First-principles data

Crystal  Symmetry  Case  Method  Result
hexagonal Ba3Ca3As4P2  P-62m, no. 189  -  r2SCAN+rVV10  vibrational entropy S_vib at T = 50 K 60 J/(mol K); vibrational entropy S_vib at T = 100 K 175 J/(mol K); vibrational entropy S_vib at T = 200 K 346 J/(mol K); vibrational entropy S_vib at T = 298 K 457 J/(mol K); vibrational entropy S_vib at T = 600 K 661 J/(mol K); vibrational entropy S_vib at T = 1000 K 814 J/(mol K)
monoclinic GdIn3O6  P2_1/c, no. 14  -  PET-OMat, harmonic, at constant volume, on a structure that the potential relaxed and DFT didn't  MLIP harmonic CV(298 K) 207 J/(mol K)
tetragonal HfRh4Zn3  P4/mmm, no. 123  -  DFT-r2SCAN  E_above_hull 0.0 meV atom⁻¹; cohesive energy 4.78 eV per atom; total density of states (TDOS) at EF 0.33 per eV per atom; bare electronic specific heat coefficient γ 6.16 mJ/(mol K²); ρ 11.52 g/cm^3; formation energy E_f calculated with spin–orbit coupling (SOC) -0.709 eV per atom
orthorhombic PuCdBiSb  Pmmm, no. 47  -  r2SCAN+rVV10  E_above_hull 7 meV atom⁻¹; cohesive energy 3.08 eV per atom; total density of states (TDOS) at EF 0.85 per eV per atom; bare electronic specific heat coefficient γ 8.00 mJ/(mol K²); ρ 11 g/cm^3; formation energy E_f calculated with spin–orbit coupling (SOC) -0.457 eV per atom
BaY2Se4  Pnma  -  r2SCAN+rVV10, harmonic  phonon ω_max (r2SCAN+vdW) 247 cm^-1; vib. entropy (298 K, r2SCAN) 273.7 J/(mol K); r2SCAN imaginary soft-mode frequency (most negative value, 0 if none) 0 cm^-1
rhombohedral Ta2NbWO6  R3, no. 146  -  PBEsol+DMFT  electronic specific-heat coefficient γ 15.48 mJ/(mol K²)
tetragonal Fe6Ga2N  P4/mmm, no. 123  +0.8% biaxial strain in the (001) plane  PBEsol+DMFT  electronic specific-heat coefficient γ 174.24 mJ/(mol K²)
monoclinic Ba3Bi2Sb4  C2/m, no. 12  -  r2SCAN+rVV10  E_above_hull 93 meV atom⁻¹; cohesive energy 3.33 eV per atom; total density of states (TDOS) at EF 0.18 per eV per atom; bare electronic specific heat coefficient γ 3.87 mJ/(mol K²); ρ 6.54 g/cm^3; formation energy E_f calculated with spin–orbit coupling (SOC) -0.791 eV per atom